Computed values

According to PBEsol+DMFT, LaPdGeO in P4/nmm has a Sommerfeld coefficient γ of 2.260 mJ/(mol K²).
According to PBEsol+DMFT, VHfTaC3 in Imm2 has a Sommerfeld coefficient γ of 6.558 mJ/(mol K²).
According to r2SCAN, Sc3PtGa2AlGe2 in Amm2 has an E_hull of 10 meV atom⁻¹, a cohesion energy of 4.75 eV per atom, a DOS at the Fermi level of 0.44 per eV per atom, an unrenormalized Sommerfeld coefficient γ0 of 9.36 mJ/(mol K²), a density of 6.79 g/cm^3 and a heat of formation with spin-orbit effects included of -0.878 eV per atom.
According to r2SCAN+rVV10, CsI (cesium iodide) in Fm-3m has an isochoric heat capacity CV at T = 50 K of 41.0 J/(mol K), an isochoric heat capacity CV at T = 100 K of 47.4 J/(mol K), an isochoric heat capacity CV at T = 200 K of 49.2 J/(mol K), an isochoric heat capacity CV at T = 298 K of 49.6 J/(mol K), an isochoric heat capacity CV at T = 600 K of 49.8 J/(mol K) and an isochoric heat capacity CV at T = 1000 K of 49.8 J/(mol K). When CsI (Pm-3m) is measured, the heat capacity is 52.8 J/(mol K) (298 K).
At the r2SCAN level, HfCo2P2 in I4/mmm shows an E_hull of 61 meV atom⁻¹, a cohesion energy of 5.35 eV per atom, a DOS at the Fermi level of 0.18 per eV per atom, an unrenormalized Sommerfeld coefficient γ0 of 2.15 mJ/(mol K²), a density of 9.55 g/cm^3 and a heat of formation with spin-orbit effects included of -0.834 eV per atom.
According to r2SCAN, MgZn14Ga in Amm2 has an E_hull of 50 meV atom⁻¹, a cohesion energy of 1.56 eV per atom, a DOS at the Fermi level of 0.23 per eV per atom, an unrenormalized Sommerfeld coefficient γ0 of 8.6 mJ/(mol K²) and a density of 7.03 g/cm^3.
According to r2SCAN, Hf2Ti5In5 in C2/m has an E_hull of 43 meV atom⁻¹, a cohesion energy of 4.22 eV per atom, a DOS at the Fermi level of 0.50 per eV per atom, an unrenormalized Sommerfeld coefficient γ0 of 14.0 mJ/(mol K²), a density of 8.20 g/cm^3 and a heat of formation with spin-orbit effects included of -0.208 eV per atom.
At the PBEsol level, Bi2Pd in Fm-3m shows a lowest optical phonon frequency at Γ (imaginary shown as negative) of 96.36 cm^-1, an average linear thermal expansion coefficient at 300 K of 13.05 ppm/K, a mode-averaged Grüneisen parameter at T = 300 K of 2.113, a constant-pressure heat capacity at 300 K of 76.23 J/(mol K) and a 298.15 K entropy of 144.84 J/(mol K).
According to r2SCAN, Y5Os4Ge10 in P4/mbm has an E_hull of 7 meV atom⁻¹, a cohesion energy of 5.43 eV per atom, a DOS at the Fermi level of 0.53 per eV per atom, an unrenormalized Sommerfeld coefficient γ0 of 23.8 mJ/(mol K²), a density of 8.75 g/cm^3 and a heat of formation with spin-orbit effects included of -0.594 eV per atom.
At the r2SCAN level, MgPtZn2 in Pmmn shows an E_hull of 22 meV atom⁻¹, a cohesion energy of 3.11 eV per atom, a DOS at the Fermi level of 0.28 per eV per atom, an unrenormalized Sommerfeld coefficient γ0 of 2.64 mJ/(mol K²), a density of 9.78 g/cm^3 and a heat of formation with spin-orbit effects included of -0.511 eV per atom.
At the PBEsol+DMFT level, MoSn4S8Se2 in P3m1 shows a Sommerfeld coefficient γ of 6.81 mJ/(mol K²).
At the a learned potential, harmonic, on a structure that the potential relaxed and DFT didn't level, CaCu3Sn4O12 in Im-3 shows an ω_upper/ω_lower of the lowest phonon gap (MLIP, 1 if none) of 1.13, an EZP (ML potential) of 67.4 meV atom⁻¹ and a vibrational entropy at 298 K by a learned potential of 380 J/(mol K).
According to r2SCAN+rVV10, Zn3In2Se6 in R3 has an isochoric heat capacity CV at T = 50 K of 102 J/(mol K), an isochoric heat capacity CV at T = 100 K of 189 J/(mol K), an isochoric heat capacity CV at T = 200 K of 248 J/(mol K), an isochoric heat capacity CV at T = 298 K of 262 J/(mol K), an isochoric heat capacity CV at T = 600 K of 271 J/(mol K) and an isochoric heat capacity CV at T = 1000 K of 273 J/(mol K).
According to r2SCAN+U, ZnVO3 in Pnma has a phonon entropy at 50 K of 5.0 J/(mol K), a phonon entropy at 100 K of 21.0 J/(mol K), a phonon entropy at 200 K of 60.0 J/(mol K), a phonon entropy at 298 K of 94.5 J/(mol K), a phonon entropy at 600 K of 170.0 J/(mol K) and a phonon entropy at 1000 K of 231.0 J/(mol K).
At the r2SCAN level, ZrSiSb in P4/nmm shows an E_hull of 21 meV atom⁻¹, a cohesion energy of 4.93 eV per atom, a DOS at the Fermi level of 0.33 per eV per atom, an unrenormalized Sommerfeld coefficient γ0 of 2.34 mJ/(mol K²), a density of 6.55 g/cm^3 and a heat of formation with spin-orbit effects included of -0.633 eV per atom.
At the r2SCAN+rVV10 level, Ba2MnPt3Sb4 in P-4m2 shows an E_hull of 45 meV atom⁻¹, a cohesion energy of 4.61 eV per atom, a DOS at the Fermi level of 0.37 per eV per atom, an unrenormalized Sommerfeld coefficient γ0 of 8.7 mJ/(mol K²), a density of 9.58 g/cm^3 and a heat of formation with spin-orbit effects included of -0.842 eV per atom.
At the r2SCAN+rVV10 level, Ga5P3Te3 in Pmm2 shows an E_hull of 39 meV atom⁻¹, a cohesion energy of 3.44 eV per atom, a DOS at the Fermi level of 0.03 per eV per atom, an unrenormalized Sommerfeld coefficient γ0 of 0.7 mJ/(mol K²), a density of 5.08 g/cm^3 and a heat of formation with spin-orbit effects included of -0.412 eV per atom.
According to r2SCAN+U, thallium molybdenum purple bronze (TlMo6O17) has an E_hull of 13 meV atom⁻¹, a DOS at the Fermi level of 0.04 per eV per atom, an unrenormalized Sommerfeld coefficient γ0 of 2.2 mJ/(mol K²), a density of 4.65 g/cm^3 and a heat of formation with spin-orbit effects included of -1.877 eV per atom.
At the r2SCAN level, La3Rh2Ge4 in C2/m shows an E_hull of 31 meV atom⁻¹, a cohesion energy of 5.19 eV per atom, a DOS at the Fermi level of 0.45 per eV per atom, an unrenormalized Sommerfeld coefficient γ0 of 9.54 mJ/(mol K²) and a density of 7.55 g/cm^3.
At the r2SCAN+rVV10 level, InAsS in P21/m shows a phonon entropy at 50 K of 15.6 J/(mol K), a phonon entropy at 100 K of 41.7 J/(mol K), a phonon entropy at 200 K of 82.5 J/(mol K), a phonon entropy at 298 K of 110.1 J/(mol K), a phonon entropy at 600 K of 160.8 J/(mol K) and a phonon entropy at 1000 K of 198.6 J/(mol K).
At the PET-MAD, harmonic, on a structure that the potential relaxed and DFT didn't level, Ti3Cu3Sb4 in P-3m1 shows an ω_upper/ω_lower of the lowest phonon gap (MLIP, 1 if none) of 1, an EZP (ML potential) of 28.6 meV atom⁻¹ and a vibrational entropy at 298 K by a learned potential of 353 J/(mol K).
According to r2SCAN, SrGe2F6 in C2/c has a phonon entropy at 50 K of 47.7 J/(mol K), a phonon entropy at 100 K of 111.6 J/(mol K), a phonon entropy at 200 K of 214.2 J/(mol K), a phonon entropy at 298 K of 288.0 J/(mol K), a phonon entropy at 600 K of 434.7 J/(mol K) and a phonon entropy at 1000 K of 546.3 J/(mol K).
According to PET-OMAD-S (machine-learned potential), wurtzite aluminum nitride (AlN) has an average linear thermal expansion coefficient at 300 K of 3.359 ppm/K, a mode-averaged Grüneisen parameter at T = 300 K of 0.799, a constant-pressure heat capacity at 300 K of 30.80 J/(mol K) and a 298.15 K entropy of 21.12 J/(mol K). Experiment gives AlN (P63mc) a linear thermal expansion coefficient of 4.4 10⁻⁶/K (ceramic, >99.8% purity), a heat capacity of 30.4 J/(mol K) and a standard entropy of 20.14 J/(mol K) (hexagonal, 298 K).
According to r2SCAN+rVV10, Ba3Sc2Bi4 in C2/m has a phonon entropy at 50 K of 101.7 J/(mol K), a phonon entropy at 100 K of 215.1 J/(mol K), a phonon entropy at 200 K of 355.5 J/(mol K), a phonon entropy at 298 K of 441.9 J/(mol K), a phonon entropy at 600 K of 596.7 J/(mol K) and a phonon entropy at 1000 K of 711.0 J/(mol K).
According to r2SCAN+rVV10, NbIr2Te6 in C2/m has an E_hull of 88 meV atom⁻¹, a cohesion energy of 4.45 eV per atom, a DOS at the Fermi level of 0.46 per eV per atom, an unrenormalized Sommerfeld coefficient γ0 of 9.81 mJ/(mol K²), a density of 9.05 g/cm^3 and a heat of formation with spin-orbit effects included of -0.326 eV per atom.
According to PBEsol+DMFT, tetragonal rutile vanadium dioxide (VO2) has a Sommerfeld coefficient γ of 20.895 mJ/(mol K²).
According to r2SCAN+rVV10, Th4Si2AsSe in I4/mmm has an E_hull of 7 meV atom⁻¹, a cohesion energy of 6.36 eV per atom, a DOS at the Fermi level of 0.57 per eV per atom, an unrenormalized Sommerfeld coefficient γ0 of 10.80 mJ/(mol K²), a density of 8.75 g/cm^3 and a heat of formation with spin-orbit effects included of -1.259 eV per atom.
According to r2SCAN, ScPd4Au in Cmmm has an E_hull of 17 meV atom⁻¹, a cohesion energy of 4.59 eV per atom, a DOS at the Fermi level of 0.29 per eV per atom, an unrenormalized Sommerfeld coefficient γ0 of 4.14 mJ/(mol K²), a density of 11.64 g/cm^3 and a heat of formation with spin-orbit effects included of -0.624 eV per atom.
At the r2SCAN level, Cr2AlC (chromium aluminum carbide) in R3m shows an isochoric heat capacity CV at T = 50 K of 4.8 J/(mol K), an isochoric heat capacity CV at T = 100 K of 27.2 J/(mol K), an isochoric heat capacity CV at T = 200 K of 60.8 J/(mol K), an isochoric heat capacity CV at T = 298 K of 77.2 J/(mol K), an isochoric heat capacity CV at T = 600 K of 92.8 J/(mol K) and an isochoric heat capacity CV at T = 1000 K of 97.2 J/(mol K). Experiment gives Cr2AlC (P63/mmc) a heat capacity of 84 J/(mol K) (ceramic, 298 K).
According to r2SCAN, gadolinium aluminum garnet (GdAG) (Gd3Al5O12) has an isochoric heat capacity CV at T = 50 K of 34 J/(mol K), an isochoric heat capacity CV at T = 100 K of 112 J/(mol K), an isochoric heat capacity CV at T = 200 K of 260 J/(mol K), an isochoric heat capacity CV at T = 298 K of 352 J/(mol K), an isochoric heat capacity CV at T = 600 K of 452 J/(mol K) and an isochoric heat capacity CV at T = 1000 K of 480 J/(mol K).
According to r2SCAN, KH2PO2 in C2/c has an isochoric heat capacity CV at T = 50 K of 31.8 J/(mol K), an isochoric heat capacity CV at T = 100 K of 58.2 J/(mol K), an isochoric heat capacity CV at T = 200 K of 75.0 J/(mol K), an isochoric heat capacity CV at T = 298 K of 87.0 J/(mol K), an isochoric heat capacity CV at T = 600 K of 114.0 J/(mol K) and an isochoric heat capacity CV at T = 1000 K of 130.8 J/(mol K).
According to r2SCAN+rVV10, Pd3IrSe8 in R-3m has an E_hull of 50 meV atom⁻¹, a cohesion energy of 3.84 eV per atom, a DOS at the Fermi level of 0.35 per eV per atom, an unrenormalized Sommerfeld coefficient γ0 of 9.8 mJ/(mol K²), a density of 7.34 g/cm^3 and a heat of formation with spin-orbit effects included of -0.298 eV per atom.